rock salt molybdenum monocarbide by DFT (PBEsol) → cell volume V 81.38 Å³, number of formula units Z 4
NdTa3O9 (Pmc21) by r2SCAN meta-GGA → cell volume 715.0 Å³, number of formula units Z 4
NaCaCoH6 (#216) by DFT-LDA → cell volume V (36 atoms) 314.7 Å³
BaSeF (#14) by r²SCAN+rVV10 → volume of the unit cell (Z = 4) 316.9 Å³, volume per atom 26.41 Å³
NdFeAl4 (#51) by r2SCAN meta-GGA → volume of the unit cell (12 atoms) 214.9 Å³, volume per atom 17.91 Å³
SrCoPdO6 (P312) by N12 → unit-cell volume (Z = 1) 115.8 Å³
Si5C3 (#121) by SevenNet-l3i5 (machine-learned potential) → cell volume (Z = 2) 203.4 Å³, volume per atom 12.71 Å³
Ca2NiRhGa (#44) by r2SCAN meta-GGA → conventional cell volume 197.2 Å³, number of atoms in the cell 10
In4PAsBi2 (#38) by PBEsol+D3 → unit-cell volume 510.3 Å³, number of formula units Z 2, volume per atom 31.89 Å³
Sb3Se4 (R-3m) by r²SCAN+D3(BJ) → unit-cell volume (hexagonal axes) 567.5 Å³, number of atoms in the cell 21
ordered Cd0.125Zn0.875O (#156) by DFT (PBEsol) → unit-cell volume (16 atoms) 197.5 Å³
C6H8In2O4 (#2) by SevenNet-l3i5+D3(BJ) (machine-learned potential) → conventional cell volume 213.4 Å³, number of formula units Z 1
TlScZrS6 (#12) by r²SCAN+rVV10 → conventional cell volume 788.0 Å³, number of atoms in the cell 36, volume per atom 21.89 Å³
ScGaN2 (P3m1) by r2SCAN meta-GGA → unit-cell volume (4 atoms) 46.80 Å³, volume per atom 11.70 Å³
ordered Zr0.5Ti0.5Br3 (#2) by r²SCAN+U+rVV10 → volume of the unit cell (16 atoms) 489.3 Å³
La3Rh2Sn4 (#12) by r2SCAN meta-GGA → unit cell volume 472.3 Å³, number of atoms in the cell 18, volume per atom 26.24 Å³
K2NiPt3O6 (#166) by r²SCAN+U → cell volume V (hexagonal axes, Z = 3) 592.2 Å³
ordered Cd0.25Zn0.75O (#6) by PET-MAD-S 1.6 (machine-learned potential) → volume of the conventional unit cell 102.4 Å³, number of atoms in the cell 8
CsF3 (caesium trifluoride) (#166) by r2SCAN meta-GGA → cell volume (hexagonal axes, Z = 3) 229.0 Å³
CaPdBN (#129) by r2SCAN meta-GGA → cell volume 107.8 Å³, number of formula units Z 2
HgGaBr4 (#2) by r²SCAN+D3(BJ)+SOC → volume of the conventional unit cell 375.4 Å³, number of atoms in the cell 12
Gd3In5O12 (#230) by r2SCAN meta-GGA → unit-cell volume (Z = 8) 2243 Å³
NiHfF6 (#225) by DFT (PBE) → volume of the conventional unit cell (Z = 4) 518.5 Å³, volume per atom 16.20 Å³
tetragonal dimolybdenum nitride by DFT (PBEsol) → conventional cell volume (12 atoms) 141.2 Å³, volume per atom 11.77 Å³
hcp elemental silver by PET-OMat-S (machine-learned potential) → volume of the unit cell 35.70 Å³, number of atoms in the cell 2
HfZr2TiSi4 (#6) by PET-OMAD-S (machine-learned potential) → volume of the unit cell 263.7 Å³, number of formula units Z 2
La3BiO6 (#63) by r2SCAN meta-GGA → cell volume V (40 atoms) 708.8 Å³
Sb2O3 (I-43m) by DFT (PBE) → volume of the unit cell (Z = 4) 635.6 Å³
LaMg4Rh (#51) by r2SCAN meta-GGA → unit-cell volume 280.2 Å³, number of atoms in the cell 12
Ta6RhGa (Pm-3) by r2SCAN meta-GGA → unit cell volume (Z = 1) 136.5 Å³, volume per atom 17.06 Å³
D022 VNi3 by r2SCAN meta-GGA → cell volume 86.84 Å³, number of atoms in the cell 8
FeO2 (Pbcn) by r2SCAN meta-GGA → volume of the unit cell 111.2 Å³, number of atoms in the cell 12